With r2SCAN+U, we obtain for Cu5O4 in #65 a total spin moment of 0.00 μB per formula unit. Calculations on FeCo4Pt5 in Pmmm with r²SCAN yield a total spin moment of 13.24 μB per formula unit. Calculations on CrNi2Pt8 in #12 with r²SCAN yield a total spin moment of 0.2 μB per formula unit. With r²SCAN, we obtain for Li3Ni2 in #166 (remark: the magnetic order is undecided) a total spin moment of 0.56 μB per formula unit. Calculations on monoclinic Ba2CoSi2O7 with r2SCAN+U yield a total spin moment of 0.00 μB per formula unit. With r²SCAN, we obtain for NbAu in P4/nmm (remark: the magnetic order is undecided) a total spin moment of 0.00 μB per formula unit. Calculations on Sn2GeSi in #10 with r²SCAN yield a total spin moment of 0.00 μB per formula unit. With r²SCAN, we obtain for Cd2Sn7Te10 in #160 a total spin moment of 0.00 μB per formula unit. With HSE06, we obtain for FeSbO4 in P-421m a total spin moment of 0.00 μB per formula unit. Calculations on trirutile LiV2F6 with r2SCAN+U yield a total spin moment of 5.00 μB per formula unit. With r²SCAN, we obtain for Y6Co2Ag in #71 a total spin moment of 0.00 μB per formula unit. Calculations on Na3BiO4 in #13 with HSE06 yield a total spin moment of 0.00 μB per formula unit. With PBEsol+SOC, we obtain for HfTiVTe6 in #156 (remark: another spin order may be lower) a total spin moment of 1.23 μB per formula unit. With r²SCAN, we obtain for Ba3V2O7 in #14 (remark: the magnetic order is undecided) a total spin moment of 2.00 μB per formula unit. Calculations on BaMgHgSb2 in P3m1 with PBE yield a total spin moment of 0.00 μB per formula unit. With HSE06, we obtain for MnAl (manganese aluminum) in #123 (remark: other calculations of this phase find no net moment) a total spin moment of 3.31 μB per formula unit.